compound & space group & theory & (001) surface energy (lowest-energy termination) [J m-2] \\
\hline
tetragonal hafnium germanate & I4$_1$/a, tetragonal & r2SCAN+rVV10 & 1.447 \\